Computed values

crystal  space group  case  method  result
FeC4O4·2H2O  R-3  -  r2SCAN+U+rVV10  iron phonon band centre 201 cm⁻¹; hydrogen phonon band centre 1676 cm⁻¹; carbon phonon band centre 910 cm⁻¹; oxygen phonon band centre 460 cm⁻¹
tin sesquiselenide  P-3m1  Mössbauer hyperfine parameters of 119Sn  r2SCAN+rVV10  Sn isomer shift relative to CaSnO3 or SnO2 2.52 mm/s; quadrupolar splitting for Sn 0.06 mm/s; Vzz at the Sn nucleus -0.75 ×10²¹ V/m²; Sn-site field-gradient asymmetry parameter 0.00
SrSe3  Pca21  -  r2SCAN+rVV10  largest principal value of the r2SCAN BTE lattice thermal conductivity tensor at 300 K 0.59 W/m·K
RbYbSiS4  P212121  -  r2SCAN+rVV10  Si–S nearest-neighbor distance 2.10 angstrom; Yb–S nearest-neighbor distance 2.73 angstrom; Rb–S nearest-neighbor distance 3.25 angstrom